1. Br2 C1 Nd2 (No. 164): r2SCAN+rVV10 (remark: 4f moments left out) magnetization M 0.00 μB per atom
2. As1 S1 Y1 (No. 12): r2SCAN+D4 enthalpy of formation -1.82 eV atom⁻¹
3. Cd1 Cs1 S1 Sb1 Te2 (No. 36): r2SCAN volume 35.6 A^3/atom
4. cubic perovskite CsMgF3: r2SCAN, on the structure from HSE06, of the electrons alone, at long wavelengths n_r2SCAN 1.537, birefringence calculated with r²SCAN 0.000
5. half-Heusler HfNiSi: PBEsol enthalpy of formation -0.86 eV atom⁻¹
6. As4 Cs1 La1 Rh4 (No. 99): r2SCAN+rVV10 enthalpy of formation -0.72 eV atom⁻¹
7. KCl3 (Pbca): r2SCAN+rVV10 magnetization M 0.00 μB per atom
8. Hf1 Sb2 (No. 129): linear response in PBEsol λ 0.54